{"compound": "AlGaSnBi2", "space_group": "P42/mmc", "method": "PBEsol", "cell volume V (Z = 2) [Å³]": 254.5}
{"compound": "KCdBiBr6", "space_group": "P312", "method": "WC", "cell volume V [Å³]": 307.0, "number of atoms in the cell": 9}
{"compound": "InSbO3", "space_group": "R-3", "method": "rev-vdW-DF2", "cell volume V (hexagonal axes, 30 atoms) [Å³]": 503.5}
{"compound": "Ti3S2Se3Te", "space_group": "P3m1", "method": "r2SCAN+rVV10", "cell volume V [Å³]": 197.4, "number of atoms in the cell": 9}